First-principles data

formula, space group, case, functional, remark, result
Ba3FeUS6, R-3c, -, r2SCAN+rVV10, -, volume 25.5 Å³ per atom
Y5Si4, No. 14, -, r²SCAN, -, logarithmic volume derivative of the magnetic moment -0.67; bulk modulus 74.2 GPa
La (100) (Fm-3m) deposited on Pr2O2Se (01-11) (P-3m1), -, -, r2SCAN+rVV10, this method failed a lab check: work of separation, ideal work of separation 1.15 J/m²
AsSBr, No. 11, "atomically thin sheet, layer count 3", rVV10, -, cleavage energy 0.32 J/m²